Simulation summary

Calculations on C12H16Cl2N4O5 (P-1, No. 2) with r2SCAN + spin-orbit coupling yield a VB spin splitting of 0.00 meV, a valence-band spin-splitting constant of 0.00 eV Å, a spin splitting ΔCB of 0.00 meV and a coefficient α of the linear-in-k spin splitting in the conduction band of 0.00 eV Å.

With r2SCAN + spin-orbit coupling, we obtain for W3MoTe6Se2 (P3m1, No. 156) a VB spin splitting of 6 meV and a spin splitting ΔCB of 17 meV.

With r2SCAN + spin-orbit coupling, we obtain for VOF3 (vanadyl trifluoride) (P21/c, No. 14) a VB spin splitting of 0.00 meV, a valence-band spin-splitting constant of 0.00 eV Å, a spin splitting ΔCB of 0.00 meV and a coefficient α of the linear-in-k spin splitting in the conduction band of 0.00 eV Å.